Computed values

With DFT-r2SCAN, we obtain for CeMnIrSi2 in I-4m2 a net spin moment of 0.00 μ_B/atom. Calculations on tetragonal Cs3Mn2Br7 in No. 139 with r²SCAN+U+rVV10 yield a net spin moment of 0.00 μ_B/atom. Calculations on trigonal SrTi4Zn in No. 164 with r²SCAN+rVV10 (remark: the magnetic order is undecided) yield a net spin moment of 0.05 μ_B/atom. Calculations on chalcopyrite CdSiAs2 in I-42d with DFT-r2SCAN yield a net spin moment of 0.00 μ_B/atom.